Ca2FeH6 [Fm-3m] by DFT (r2SCAN) => electron effective mass for density of states calculations 2.3 mₑ, effective DOS Nc (T = 300 K) 9e+19 per cm³, ΔE to next CB 1.39 eV, valence-band hole effective mass 20 mₑ, energy offset between the first and second valence bands 0.00 eV
CsPbPuCl6 [C2, No. 5] by r²SCAN+U => absolute value of the spin moment μS at the Pu site (SOC included) 4.56 μ_B, net spin magnetic moment including spin–orbit interaction 4.85 μB per formula unit